Compound, Case, lab value, Theory, Average lattice thermal conductivity at 300 K (r2SCAN+rVV10) [W/m-K], "Lattice thermal conductivity along the least conductive direction at 300 K (BTE, r2SCAN) [W/m-K]", "κL,max/κL,min at 300 K (r2SCAN, BTE)", Average phonon linewidth-to-frequency ratio at 300 K from the Boltzmann transport equation with r2SCAN [%], "Wigner coherence term as a fraction of the total lattice thermal conductivity at 300 K (r2SCAN, Boltzmann transport) [%]"
CdP2Sn chalcopyrite, temperature: 300, "thermal conductivity 14 W/(m K) (chalcopyrite, 300 K)", Boltzmann equation in r2SCAN+rVV10, 16.6, 16.57, 1.00, 0.48, 0.61